CaFeSi2O6 hedenbergite; BLYP; conventional cell volume (40 atoms) 473.2 Å³; volume per atom 11.83 Å³
Cs3CuHg2Cl9 (P-3m1); r2SCAN+rVV10; cell volume 408.2 Å³; number of atoms in the cell 15
hafnium monosilicide (HfSi) (Cmmm); RPBE; unit cell volume (4 atoms) 72.22 Å³
WTi4C5 (I4/m); DFT-r2SCAN; conventional cell volume (20 atoms) 202.1 Å³